DFT (r2SCAN) predicts that delafossite CuCoO2 (space group R-3m) has a volume of the conventional unit cell (hexagonal axes) of 117.2 Å³ and a number of atoms in the cell of 12.
r²SCAN+rVV10 predicts that Sb3AsTe3 (space group R-3m, #166) has a volume of the conventional unit cell (hexagonal axes, Z = 6) of 1284 Å³.
BLYP+U gives CoIr3Sb4S4 (space group R3, #146) a volume of the conventional unit cell (hexagonal axes, 36 atoms) of 717.1 Å³ and a volume per atom of 19.92 Å³.
MS2 predicts that YIrGa5 (space group P4/mmm, #123) has a volume of the conventional unit cell (Z = 1) of 124.4 Å³.
DFT-PBEsol predicts that GaAlAs2 (space group Pmn21, #31) has a volume of the conventional unit cell of 182.5 Å³ and a number of formula units Z of 2.
r²SCAN+rVV10 predicts that Fe3Cl8 (space group P2/m) has a volume of the conventional unit cell of 247.6 Å³ and a number of formula units Z of 1.
DFT-PBEsol gives SrCa2Ga3 (space group P4/mmm, #123) a volume of the conventional unit cell (6 atoms) of 150.0 Å³.
DFT (r2SCAN) gives Au2CuSn (space group Fm-3m, #225) a volume of the conventional unit cell of 283.8 Å³ and a number of formula units Z of 4.